{"compound": "RuCaGe₃", "space_group": "I4mm", "method": "r2SCAN", "imaginary part of the dielectric constant due to interband transitions at 0.5 eV": 70, "imaginary part of the dielectric constant due to interband transitions at 0.75 eV": 48, "imaginary part of the dielectric constant due to interband transitions at 1 eV": 26, "imaginary part of the dielectric constant due to interband transitions at 1.25 eV": 30, "imaginary part of the dielectric constant due to interband transitions at 1.5 eV": 37, "imaginary part of the dielectric constant due to interband transitions at 2 eV": 17}
{"compound": "Ba2Pd4ZnGa3", "space_group": "P-4m2", "method": "r2SCAN", "imaginary part of the dielectric constant due to interband transitions at 0.5 eV": 66, "imaginary part of the dielectric constant due to interband transitions at 0.75 eV": 41, "imaginary part of the dielectric constant due to interband transitions at 1 eV": 35, "imaginary part of the dielectric constant due to interband transitions at 1.25 eV": 24, "imaginary part of the dielectric constant due to interband transitions at 1.5 eV": 21, "imaginary part of the dielectric constant due to interband transitions at 2 eV": 11}
{"compound": "Ca2Ir3Ga", "space_group": "R-3m", "method": "r2SCAN", "imaginary part of the dielectric constant due to interband transitions at 3 eV": 9.3, "imaginary part of the dielectric constant due to interband transitions at 5 eV": 6.0}
{"compound": "Al₃Cu₂NiTiSc₂", "space_group": "Amm2", "method": "r2SCAN", "imaginary part of the dielectric constant due to interband transitions at 3 eV": 14, "imaginary part of the dielectric constant due to interband transitions at 5 eV": 8.9}
{"compound": "EuCuIn4", "space_group": "Cmcm", "method": "r2SCAN", "imaginary part of the dielectric constant due to interband transitions at 0.5 eV": 105, "imaginary part of the dielectric constant due to interband transitions at 0.75 eV": 71, "imaginary part of the dielectric constant due to interband transitions at 1 eV": 53, "imaginary part of the dielectric constant due to interband transitions at 1.25 eV": 41, "imaginary part of the dielectric constant due to interband transitions at 1.5 eV": 43, "imaginary part of the dielectric constant due to interband transitions at 2 eV": 24}
{"compound": "NbTi₂Ge", "space_group": "P4/mmm", "method": "r2SCAN", "imaginary part of the dielectric constant due to interband transitions at 3 eV": 17, "imaginary part of the dielectric constant due to interband transitions at 5 eV": 13}
{"compound": "Ta₂ZrHfSi₂", "space_group": "I4mm", "method": "r2SCAN", "imaginary part of the dielectric constant due to interband transitions at 0.5 eV": 40, "imaginary part of the dielectric constant due to interband transitions at 0.75 eV": 30, "imaginary part of the dielectric constant due to interband transitions at 1 eV": 31, "imaginary part of the dielectric constant due to interband transitions at 1.25 eV": 29, "imaginary part of the dielectric constant due to interband transitions at 1.5 eV": 27, "imaginary part of the dielectric constant due to interband transitions at 2 eV": 21}
{"compound": "ZnNb₂C", "space_group": "P6₃/mmc", "method": "r2SCAN", "imaginary part of the dielectric constant due to interband transitions at 0.5 eV": 53, "imaginary part of the dielectric constant due to interband transitions at 0.75 eV": 49, "imaginary part of the dielectric constant due to interband transitions at 1 eV": 37, "imaginary part of the dielectric constant due to interband transitions at 1.25 eV": 32, "imaginary part of the dielectric constant due to interband transitions at 1.5 eV": 27, "imaginary part of the dielectric constant due to interband transitions at 2 eV": 23}
{"compound": "Ga₅CoSc₃", "space_group": "P6̄2m", "method": "r2SCAN", "imaginary part of the dielectric constant due to interband transitions at 0.5 eV": 48, "imaginary part of the dielectric constant due to interband transitions at 0.75 eV": 35, "imaginary part of the dielectric constant due to interband transitions at 1 eV": 27, "imaginary part of the dielectric constant due to interband transitions at 1.25 eV": 21, "imaginary part of the dielectric constant due to interband transitions at 1.5 eV": 19, "imaginary part of the dielectric constant due to interband transitions at 2 eV": 29}
{"compound": "Ga₄Ca", "space_group": "C2/m", "method": "r2SCAN", "imaginary part of the dielectric constant due to interband transitions at 0.5 eV": 93, "imaginary part of the dielectric constant due to interband transitions at 0.75 eV": 69, "imaginary part of the dielectric constant due to interband transitions at 1 eV": 35, "imaginary part of the dielectric constant due to interband transitions at 1.25 eV": 28, "imaginary part of the dielectric constant due to interband transitions at 1.5 eV": 30, "imaginary part of the dielectric constant due to interband transitions at 2 eV": 29}
{"compound": "Sr5Ir2Zn5", "space_group": "C2/m", "method": "r2SCAN", "imaginary part of the dielectric constant due to interband transitions at 0.5 eV": 68, "imaginary part of the dielectric constant due to interband transitions at 0.75 eV": 40, "imaginary part of the dielectric constant due to interband transitions at 1 eV": 31, "imaginary part of the dielectric constant due to interband transitions at 1.25 eV": 19, "imaginary part of the dielectric constant due to interband transitions at 1.5 eV": 16, "imaginary part of the dielectric constant due to interband transitions at 2 eV": 12}
{"compound": "Sn₆Ni₄Sr", "space_group": "I4̄2m", "method": "r2SCAN", "imaginary part of the dielectric constant due to interband transitions at 0.5 eV": 103, "imaginary part of the dielectric constant due to interband transitions at 0.75 eV": 42, "imaginary part of the dielectric constant due to interband transitions at 1 eV": 23, "imaginary part of the dielectric constant due to interband transitions at 1.25 eV": 18, "imaginary part of the dielectric constant due to interband transitions at 1.5 eV": 19, "imaginary part of the dielectric constant due to interband transitions at 2 eV": 23}
{"compound": "ZnCu₃", "space_group": "Imm2", "method": "r2SCAN", "imaginary part of the dielectric constant due to interband transitions at 3 eV": 5.9, "imaginary part of the dielectric constant due to interband transitions at 5 eV": 6.6}
{"compound": "IrCa₂Sb₂", "space_group": "C2/m", "method": "r2SCAN+rVV10", "imaginary part of the dielectric constant due to interband transitions at 0.5 eV": 30, "imaginary part of the dielectric constant due to interband transitions at 0.75 eV": 21, "imaginary part of the dielectric constant due to interband transitions at 1 eV": 20, "imaginary part of the dielectric constant due to interband transitions at 1.25 eV": 14, "imaginary part of the dielectric constant due to interband transitions at 1.5 eV": 12, "imaginary part of the dielectric constant due to interband transitions at 2 eV": 10}
{"compound": "BaNiIrSi2", "space_group": "I-4m2", "method": "r2SCAN", "imaginary part of the dielectric constant due to interband transitions at 0.5 eV": 57, "imaginary part of the dielectric constant due to interband transitions at 0.75 eV": 31, "imaginary part of the dielectric constant due to interband transitions at 1 eV": 22, "imaginary part of the dielectric constant due to interband transitions at 1.25 eV": 20, "imaginary part of the dielectric constant due to interband transitions at 1.5 eV": 22, "imaginary part of the dielectric constant due to interband transitions at 2 eV": 12}
{"compound": "Sn₂Pt₃", "space_group": "Cmcm", "method": "r2SCAN", "imaginary part of the dielectric constant due to interband transitions at 0.5 eV": 38, "imaginary part of the dielectric constant due to interband transitions at 0.75 eV": 22, "imaginary part of the dielectric constant due to interband transitions at 1 eV": 27, "imaginary part of the dielectric constant due to interband transitions at 1.25 eV": 23, "imaginary part of the dielectric constant due to interband transitions at 1.5 eV": 20, "imaginary part of the dielectric constant due to interband transitions at 2 eV": 16}